crystal & space group & case & method & remark & result \\
\hline
Bi$_{2}$CaTe$_{4}$ & #166 & electrons & HSE06+SOC & - & maximum PF/τ at 300 K 3.2 ×10¹⁰ W/(m K² s); maximum PF/τ at 600 K 9.0 ×10¹⁰ W/(m K² s); maximum PF/τ at 900 K 15 ×10¹⁰ W/(m K² s) \\
O$_{3}$PbZr & #167 & electrons & HSE06+SOC & - & (PF/τ)_max (300 K, abs(S) ≥ 100 μV/K) 9.2 ×10¹⁰ W/(m K² s); (PF/τ)_max (600 K, abs(S) ≥ 100 μV/K) 31 ×10¹⁰ W/(m K² s) \\
AlSSi & #166 & holes & r²SCAN+SOC & The undoped crystal's own electrons and holes change the coefficient by 10 μV/K or more up to 10¹⁸ per cm³ at 900 K, and the second set's often at heavier doping and lower temperature too. Those values hang on the gap, and on giving electrons and holes the same relaxation time. r2SCAN usually makes a gap too narrow. HSE06 gives these bands a gap of 1.47 eV & maximum PF/τ at 300 K 10 ×10¹⁰ W/(m K² s); maximum PF/τ at 600 K 21 ×10¹⁰ W/(m K² s); maximum PF/τ at 900 K 30 ×10¹⁰ W/(m K² s) \\
AgBaSb & #194 & electrons & HSE06+SOC & - & maximum PF/τ at 300 K 12 ×10¹⁰ W/(m K² s); maximum PF/τ at 600 K 36 ×10¹⁰ W/(m K² s); maximum PF/τ at 900 K 68 ×10¹⁰ W/(m K² s) \\